compound & symmetry & functional & result \\
\hline
CuScSi2O6 & C2/c & hybrid DFT (HSE06) & cell volume V (Z = 4) 454.8 Å³ \\
Ba$_{2}$Ge & Pnma & DFT (r2SCAN) & conventional cell volume (Z = 8) 948.7 Å³ \\
ordered CdS$_{0.25}$Se$_{0.25}$Te$_{0.5}$ & I$\bar{4}$, #82 & hybrid DFT (HSE06) & unit cell volume 496.5 Å³; number of atoms in the cell 16; volume per atom 31.03 Å³ \\
Hf$_{2}$SeSi$_{2}$Zr & Pmmn & DFT-LDA & volume of the conventional unit cell (Z = 2) 207.0 Å³; volume per atom 17.25 Å³ \\
Ni$_{3}$Pd$_{2}$PtSi$_{3}$ & Amm2 & MACE-MPA-0 (machine-learned potential) & conventional cell volume 229.7 Å³; number of formula units Z 2 \\
Ga$_{3}$LaRu$_{2}$ & P6/mmm & DFT (r2SCAN) & unit-cell volume 107.3 Å³; number of formula units Z 1 \\
MgAgAs & F-43m & HSEsol & volume of the unit cell (12 atoms) 242.5 Å³ \\
AgBiCdSnSr$_{2}$ & P3m1 & DFT (r2SCAN) & unit cell volume 178.7 Å³; number of atoms in the cell 6 \\
NO$_{6}$Ta$_{3}$ & Cc & DFT (r2SCAN) & unit cell volume (40 atoms) 475.6 Å³ \\
TeTi$_{2}$ & P6$_{3}$/mmc & DFT (PBEsol) & volume of the conventional unit cell (6 atoms) 116.5 Å³ \\
CaMg2Al6C6 & P-31m & DFT (r2SCAN) & unit cell volume 179.6 Å³; number of formula units Z 1 \\
alpha-ditantalum carbide & - & GAM & unit-cell volume (Z = 1) 40.76 Å³ \\
Mg$_{2}$Mo$_{2}$O$_{8}$W & Cmc2$_{1}$ & DFT (r2SCAN) & conventional cell volume (52 atoms) 571.0 Å³; volume per atom 10.98 Å³ \\
BePt$_{2}$Ta & P4/mmm & DFT (r2SCAN) & cell volume (4 atoms) 54.76 Å³; volume per atom 13.69 Å³ \\
ruthenium diselenide (RuSe$_{2}$) & P$\bar{3}$m1 & DFT-LDA & volume of the conventional unit cell 56.07 Å³; number of formula units Z 1 \\
B4O5F2 & Pna21 & DFT (r2SCAN) & unit cell volume (44 atoms) 373.6 Å³ \\